{"compound": "TaWMo", "space_group": "Amm2", "method": "r2SCAN+SOC", "unit cell volume (12 atoms) [Å³]": 196.8}
{"compound": "VRu2B", "space_group": "P-1", "method": "r2SCAN", "volume of the unit cell (Z = 20) [Å³]": 908.0}
{"compound": "TmYbPt6B2", "space_group": "P4mm", "method": "PBE", "cell volume V (10 atoms) [Å³]": 159.1}
{"compound": "TaGeAs", "space_group": "I4mm", "method": "r2SCAN", "conventional cell volume [Å³]": 97.80, "number of formula units Z": 2}